Formula  Space group  Theory  Remark  Net magnetic moment [μB/formula unit]
Ni4Au3  I4/mmm  HSE06  other calculations of this phase find no net moment  2.89
MnTe  R-3m  vdW-DF-cx  -  0.00
RhLiK2Br6  P-3m1  r2SCAN+rVV10  -  0.00
siderite (FeCO3)  R-3c  BEEF-vdW  in its own antiferromagnetic order  0.00
MnCdAg2Cl6  R3  PBE  another spin order may be lower  5.0
WTi3Sc4N8  R-3m  PBEsol  -  0.00
TiFeVO5  Cm  r2SCAN  -  0.00
Ho2SiI2  R-3m  r2SCAN+rVV10  4f moments left out  0.00
AgHg2F6  P42/mnm  r2SCAN  -  0.00
CuNaS  Fddd  r2SCAN  -  0.00
GaInBr3  Pc  r2SCANh  -  0.00
Ni2Mg  Fd-3m  r2SCAN  -  0.58
CrTlICl2  P4mm  r2SCAN  -  4.0
ZrRhSb  F-43m  r2SCANh  -  0.00
indium zinc sulfide (ZnIn2S4)  Cmmm  PBE  -  0.00
AlAcS3  P6_3/mmc  r2SCAN  -  0.00
YSmO2Br2  Imma  HSE06  doubtful: it relaxed to a cell whose proportions differ from the given one's by over 8%; another spin order may be lower  5.00
Al4IrCo3  P4/mmm  r2SCAN  -  0.30
Cu2MnSnSe4  I-4  r2SCAN+rVV10  -  0.00
SnK4S4  P-43n  r2SCAN+rVV10  -  0.00
Sn4Co3  R-3m  HSE06  other calculations of this phase find no net moment  1.76
NbKAs2  C2/c  r2SCAN  -  0.00
Na2SiTeO6  P-1  PBE  -  0.00
FeGeAl  I4mm  PBEsol  other calculations of this phase find no net moment  0.99
Ba2MoCuN  P4/mmm  PBEsol  another spin order may be lower  1.47
Pd8Te  I4/mmm  r2SCAN  -  0.00
In2SrBaSe5  Pca2_1  r2SCAN  -  0.00
NpIn2LiCl6  C2/m  r2SCAN+rVV10  -  4.0
AgBa2  Fm-3m  r2SCAN  -  0.00
CrS  P63/mmc  r2SCAN  -  0.00
Nb2Ti  C2/m  r2SCAN  -  0.00
Lu4Ba3O9  R32  r2SCAN  -  0.00